Computed values

Calculations on Al2Se5 (space group I4/m, no. 87) with r2SCAN meta-GGA yield a unit cell volume (14 atoms) of 353.3 Å³ and a volume per atom of 25.24 Å³.

With r2SCAN+rVV10, we obtain for Cl6ILi (space group R-3, no. 148) a unit cell volume (hexagonal axes, Z = 3) of 583.4 Å³.

With SevenNet-0 (machine-learned potential), we obtain for Ag5Au3 (space group Pm, no. 6) a unit cell volume of 144.7 Å³, a number of formula units Z of 1 and a volume per atom of 18.09 Å³.

Calculations on InTe (space group P63/mmc, no. 194) with PET-OMat-S+D3(BJ) (machine-learned potential) yield a unit cell volume (8 atoms) of 283.4 Å³.

Calculations on Ca3GeS2Se2 (space group Cm, no. 8) with r2SCAN meta-GGA yield a unit cell volume (16 atoms) of 394.7 Å³.

Calculations on ZnIn2GeN4 (space group I-42m) with r2SCAN meta-GGA yield a unit cell volume of 214.1 Å³ and a number of formula units Z of 2.

With r2SCAN meta-GGA, we obtain for Ca2CuIrN2 (space group Pmmm, no. 47) a unit cell volume (Z = 1) of 95.64 Å³.

Calculations on Cd6S4SeTe (space group P3m1, no. 156) with PET-MAD-S 1.6 (machine-learned potential) yield a unit cell volume (Z = 1) of 328.4 Å³.

Calculations on PtSe2Te2Zr (space group P3m1, no. 156) with r2SCAN+D3(BJ) yield a unit cell volume of 154.3 Å³, a number of atoms in the cell of 6 and a volume per atom of 25.72 Å³.

With SOGGA, we obtain for BaHfN2 (space group I-42d, no. 122) a unit cell volume (Z = 4) of 294.5 Å³.

Calculations on In3GaP4 (space group Pmmm) with PET-MAD-S 1.6 (machine-learned potential) yield a unit cell volume of 162.4 Å³ and a number of atoms in the cell of 8.

With SevenNet-l3i5 (machine-learned potential), we obtain for Ir5Pd (space group Cmmm) a unit cell volume of 176.3 Å³, a number of atoms in the cell of 12 and a volume per atom of 14.69 Å³.